DFT results

At the DFT (PBE) level, RbO₃Cl (space group R3m) shows a unit cell volume (hexagonal axes, Z = 3) of 293.7 Å³ and a volume per atom of 19.58 Å³. At the DFT (PBEsol) level, SnPb₃Se₄ (space group Pm-3m) shows a unit cell volume (Z = 1) of 223.5 Å³. According to optB88-vdW, fluorite-type LuH₂ has a unit cell volume (12 atoms) of 124.3 Å³. At the DFT (PBEsol) level, TiW3Co8 (space group P-4m2) shows a unit cell volume of 140.0 Å³ and a number of formula units Z of 1. According to optB86b-vdW, SrHCl (space group P4/nmm) has a unit cell volume of 115.0 Å³ and a number of formula units Z of 2. According to MEAM (force field), Co₃Ni₄ (space group I4/mmm) has a unit cell volume of 153.8 Å³ and a number of formula units Z of 2. According to r2SCAN+SOC, La₅YAu₄Zn₂ (space group I4mm) has a unit cell volume of 623.1 Å³, a number of formula units Z of 2 and a volume per atom of 25.96 Å³. According to DFT-LDA, ZrReSn₂S₈ (space group C2/m) has a unit cell volume (Z = 2) of 522.0 Å³ and a volume per atom of 21.75 Å³. According to r2SCAN meta-GGA, Hf₂TiC₃ (space group P-3m1) has a unit cell volume of 70.38 Å³ and a number of formula units Z of 1. At the r2SCAN meta-GGA level, Hf₅Fe₂Cu (space group P6₃/mmc) shows a unit cell volume (Z = 2) of 293.8 Å³. At the DFT (PBE) level, Cs₂AcBr₅ (space group Cmcm) shows a unit cell volume of 1450 Å³ and a number of formula units Z of 4. According to DFT (PBE), Cu5Ta3 (space group P-6m2) has a unit cell volume (8 atoms) of 120.3 Å³.